| Crystal | Symmetry | Case | Method | Median free path of the heat carriers [nm] | Median phonon group velocity (heat-carrying modes) [km s⁻¹] | Median relaxation time of heat-carrying phonons [ps] |
|---|---|---|---|---|---|---|
| strontium scandium oxide SrSc$_{2}$O$_{4}$ | Cmcm | 300 K | r²SCAN | 32 | 3.8 | 7.4 |
| cesium lithium gallium oxide Cs$_{2}$Li$_{3}$GaO$_{4}$ | Ibam | 300 K | r²SCAN | 6.5 | 2.3 | 2.5 |
| Sm2SnS5 | Pbam | at 600 K | r²SCAN | 9.4 | 2.3 | 3.9 |
| cesium iron sulfide CsFe$_{2}$S$_{3}$ | Cmcm | 600 K | r²SCAN+rVV10 | 6.2 | 2.0 | 2.7 |
| intermetallic Cu$_{7}$Ag | Fm$\bar{3}$m | 300 K | r²SCAN | 6.0 | 2.2 | 2.7 |
| lithium chromium bromide LiCrBr$_{4}$ | P2/m | 300 K | r²SCAN+U+rVV10 | 15 | 1.8 | 7.3 |
| AlCrGeO$_{6}$ | P4$_{2}$nm | 300 K | r²SCAN+U | 54 | 5.0 | 9.5 |
| iron vanadium selenide Fe$_{3}$VSe$_{4}$ | P$\bar{4}$ | 600 K | r²SCAN | 45 | 1.7 | 20 |
| demicheleite-(I) (BiSI) | Pnma | at 600 K | r²SCAN+rVV10 | 5.0 | 1.2 | 4.0 |
| ZnMnCr4Se8 | F-43m | at 300 K | r²SCAN | 130 | 2.4 | 40 |
| Ca$_{2}$AlTiSi$_{2}$O$_{9}$F | P1 | 300 K | r²SCAN | 8.0 | 3.7 | 2.0 |
| manganese titanium oxide Mn$_{2}$TiO$_{6}$ | P$\bar{3}$1m | 600 K | r²SCAN+U | 14 | 4.5 | 2.7 |
| YMnAlS4 | Imma | at 300 K | r²SCAN | 73 | 3.0 | 21 |
| CrP2Se6 | R3 | at 300 K | r²SCAN+rVV10 | 45 | 1.9 | 19 |
| MgFeSiO$_{4}$ | Pnma | 300 K | r²SCAN+U | 36 | 3.9 | 8.1 |
| ZnPtIrO6 | P-31c | at 600 K | r²SCAN | 11 | 2.4 | 3.9 |